Computed values

Calculations on Cs2RbPdF6 (space group I4/mmm) with r²SCAN yield an electron DOS mass m_de of 17 m0, an effective conduction band density of states (300 K) of 1.8e+21 per cm³, a separation between the lowest conduction band and the next one of the same spin of 0.50 eV, a valence-band density-of-states effective mass of 27 m0, a valence band effective density of states N_v at room temperature of 3.5e+21 per cm³ and an E(VB) − E(VB−1) in the spin channel of the valence-band maximum of 1.19 eV.
Calculations on the carbon-titanium pair (C_{N}–Ti_{Al}) in AlN (aluminum nitride) with r²SCAN yield a metastable (3+/2+) triple donor level above the valence band of -0.90 eV.
With r²SCAN, we obtain for Mn2FeGe3 (space group Cmmm) a PDOS(E_F) of manganese 3d orbitals per eV per atom of Mn of 0.51, a PDOS(E_F) of iron 3d orbitals per eV per atom of Fe of 0.46, a PDOS(E_F) of germanium 4s orbitals per eV per atom of Ge of 0.033 and a PDOS(E_F) of germanium 4p orbitals per eV per atom of Ge of 0.20.
Calculations on the rhombohedral LaAlO3 (10-14)/cubic GaP (110) heterointerface with r²SCAN+rVV10 with HSE06 band edges yield a valence band offset ΔE_v (positive if lower in GaP) of -3.46 eV and a conduction band offset ΔE_c (positive if lower in GaP) of -0.43 eV.
Calculations on Cu2CoO3 (space group Pmmn) (at 600 K) with r²SCAN+U yield a median mean free path Λ of thermal energy carriers of 22 nm, a κ-weighted median phonon speed of 2.8 km s⁻¹ and a median τ of heat-carrying phonons of 6.9 ps.
With r²SCAN, we obtain for ZnPdF5 (space group C2/c) a net magnetization of 0.0 μB/atom.
Calculations on vacancy-ordered double perovskite Cs2HfBr6 (space group Fm-3m) with HISS (remark: without LO-TO splitting) yield a highest phonon wavenumber at q = 0 (without LO–TO splitting) of 204 1/cm.
With rMS-RPBEl, we obtain for Mg2Y3Li (space group P4/mmm) a formation energy per atom of 0.0 eV/atom.
Calculations on Y4Zr3O12 (space group P1) with r²SCAN yield a Kurtz–Perry effective second-harmonic generation coefficient d_KP of 0.68 pm/V, a largest nonlinear optical coefficient d with fundamental and second harmonic polarised in the same direction of 1.15 pm/V and a nonlinear optical Miller delta δ_M of 0.020 pm/V.
With r²SCAN, we obtain for AlN (0001) covered by RuB2 an interfacial energy γ of 2.63 J m-2.
With HSE06, we obtain for free carriers (electrons) in Sm2O2Se (space group P-3m1) a (S²σ/τ)_max at room temperature of 6.3 ×10¹⁰ W/(m K² s), a (S²σ/τ)_max at T = 600 K of 18 ×10¹⁰ W/(m K² s) and a (S²σ/τ)_max at T = 900 K of 34 ×10¹⁰ W/(m K² s).
Calculations on Pb2SbI (space group R-3m) with HSE06 yield a theoretical E_gap of 0.2 eV.
Calculations on Sr4GeSe5 (space group I4) with r²SCAN+rVV10 (remark: has imaginary modes; without LO-TO splitting) yield a highest phonon wavenumber at q = 0 (without LO–TO splitting) of 189 1/cm.
With r²SCAN+rVV10, we obtain for VSbF10 (space group P-1) an electron effective mass along a of 6.5 m0.
Calculations on Sr4GeTe5 (space group I4) with r²SCAN+rVV10 yield an EFG tensor eigenvalue V_zz for Sr of 1.11 ×10²¹ V/m², an EFG asymmetry parameter η at the Sr site of 0.65, an unsigned quadrupole coupling constant (QCC) of Sr of 8.18 MHz, a highest Sr NQR frequency of 1.32 MHz, an EFG tensor eigenvalue V_zz for Ge of -8.86 ×10²¹ V/m² and an EFG asymmetry parameter η at the Ge site of 0.00.
With r²SCAN+U, we obtain for CuNi2(PO4)2 (space group P21/c) a single-crystal elastic constant C11 of 170 GPa, a single-crystal elastic constant C12 of 70.8 GPa, a single-crystal elastic constant C13 of 48.0 GPa, a single-crystal elastic constant C22 of 190 GPa, a single-crystal elastic constant C23 of 64.6 GPa and a single-crystal elastic constant C33 of 233 GPa.
Calculations on amorphous Ge–Hf–Ta–Si–O (11.5 at.% Ge, 8.6 at.% Hf, 8.3 at.% Ta, 3.5 at.% Si and 68.1 at.% O) with r²SCAN+rVV10 (remark: a learned potential made the glass) yield a density (d) of 5.992 g/cc, a modulus of elasticity in tension of 81.933 GPa, a cation coordination number (mean) of 5.042, a mean bond distance of 1.912 Å and an energy of formation of -2.724 eV/atom.
With PBEsol, we obtain for Mg4SnS3Se2 (space group Imm2) a min. optical phonon freq. at Γ (imag. as negative) of 69.55 1/cm.
With r²SCAN shifted to the HSE06 gap, we obtain for RbIrIO6 (space group P312) a refractive index extrapolated to infinite wavelength of 2.13, an ion-clamped dielectric constant of 4.56, a refractive index at 589 nm of 2.00, a birefringence in the long-wavelength limit of 0.475, a birefringence value (Δn) at λ = 589 nm of 0.386 and an optical absorption edge at 1 μm⁻¹ (direct transitions only) of 1.67 eV.
Calculations on SnNbMoO6 (space group P42nm) (at 300 K) with r²SCAN+U yield a frequency at 50% cumulative lattice thermal conductivity for 100 nm grains of 115 1/cm and a frequency at 90% cumulative lattice thermal conductivity for 100 nm grains of 243 1/cm.
With r²SCAN, we obtain for ordered Mg0.2Cd0.4Zn0.4Te (space group I-4m2) a hole eff. mass (directional harmonic avg.) of 0.284 m0.
With r²SCAN, we obtain for Ba4PdZn3 (space group Pmm2) an average Ba Bader charge of 1.02 e, an average Pd Bader charge of -1.40 e and an average Zn Bader charge of -0.90 e.
Calculations on RbGdO2 (space group R-3m) with r²SCAN shifted to the HSE06 gap yield a refractive index extrapolated to infinite wavelength of 1.86, an ion-clamped dielectric constant of 3.47, a refractive index at 589 nm of 1.89, a birefringence in the long-wavelength limit of 0.072, a birefringence value (Δn) at λ = 589 nm of 0.078 and a V_d of 39.
Calculations on ScZnAl (space group P63/mmc) with r²SCAN yield a CIE 1976 lightness of 74, a CIELAB red-green coordinate a* of 2, a colour coordinate b* of 9 and a CIELAB chroma of 9.
With r²SCAN with HSE06 band edges, we obtain for an yttrium antisite on the copper site (Y_{Cu}) in Y3Cu3Sb4 (space group I-43d) (in the growth that favours it most) (remark: further charges may be stable) a ΔE_f(q = +2) with the Fermi energy at the VBM of 5.11 eV and a ΔE_f(q = +1) with the Fermi energy at the VBM of 5.59 eV.
With HSE06, we obtain for La2NiRh2Si3 (space group Amm2) a theoretical E_gap of 0.0 eV.
Calculations on A15 trichromium silicide with r²SCAN+rVV10 (remark: in its own antiferromagnetic order) yield a net magnetization of 0.0 μB/atom.
With rSCAN, we obtain for β-mercury sulfide (-2.4% uniaxial strain along [111]) a strain-induced change in total energy of 2.846 meV per atom and a longitudinal stress in uniaxial tension (+) or compression (−) of -1.376 GPa.
With HSE06, we obtain for Cs2BaCdAs2 (space group C2) a formation energy per atom of -0.7 eV/atom.
With r²SCAN+U, we obtain for Rb2InPuCl6 (space group P21/c) a formation energy relative to the convex hull of 38 meV per atom and a theoretical density of 3.59 g/cc.
With r²SCAN+rVV10, we obtain for RbCu2P2S6 (space group P-1) a formation energy per atom of -0.5 eV/atom.
Calculations on the tetragonal Ca4P2O (001)/rhombohedral BaTiF6 (10-10) heterointerface with r²SCAN+rVV10 with HSE06 band edges yield a valence band offset ΔE_v (positive if lower in BaTiF6) of 5.65 eV and a conduction band offset ΔE_c (positive if lower in BaTiF6) of 1.05 eV.